{"formula": "Pt5ZnAl2", "sg": "Cmmm", "xc": "DFT-r2SCAN", "energy above the hull (EAH) [meV per atom]": 4, "cohesive energy [eV/atom]": 5.47, "D(EF) [per eV per atom]": 0.14, "bare Sommerfeld coefficient [mJ/(mol K²)]": 2.72, "density ρ [g/cm³]": 15.7, "heat of formation with spin-orbit effects included [eV/atom]": -0.801}
{"formula": "Bi2Au7", "sg": "No. 166", "xc": "DFT-r2SCAN", "energy above the hull (EAH) [meV per atom]": 47, "cohesive energy [eV/atom]": 3.13, "D(EF) [per eV per atom]": 0.18, "bare Sommerfeld coefficient [mJ/(mol K²)]": 3.87, "density ρ [g/cm³]": 15.66, "heat of formation with spin-orbit effects included [eV/atom]": 0.063}